First-principles data

At the r2SCAN level, C on O's site next to Li on Ga's site in beta-Ga2O3 (C2/m) (remark: C_O–Li_Ga(-1) has rearranged away from the named sites) shows a (2+/-) defect level above the top of the valence band of 2.50 eV. According to r²SCAN+SOC, mobile holes (h⁺) in rubidium monofluorophosphate (#62) (remark: The holes are so heavy that they may hop rather than move in bands, which the calculation assumes) has a Seebeck coefficient α for a doping density of 1e+18/cm³ at room temperature of 718 μV/K, a Seebeck coefficient α for a doping density of 1e+19/cm³ at room temperature of 520 μV/K, a Seebeck coefficient α for a doping density of 1e+20/cm³ at room temperature of 322 μV/K and a Seebeck coefficient α for a doping density of 1e+21/cm³ at room temperature of 131 μV/K. According to r²SCAN+SOC, Nb on the Mo site in ordered TaW0.5Mo0.5 (#216) (1 in 8) has an average DOS within approximately ±0.4 eV of the Fermi level of 0.766 states/eV per atom. At the HSE06 level, RuTlH2Cl8 (#2) shows a calculated energy gap of 2.03 eV.